Computed values

According to r2SCAN+rVV10, the Mössbauer signal from 151Eu nuclei in EuSe (Pm-3m) has a Eu isomer shift relative to EuF3 of -11.6 mm/s and a Eu quadrupole coupling constant of 0.00 mm/s.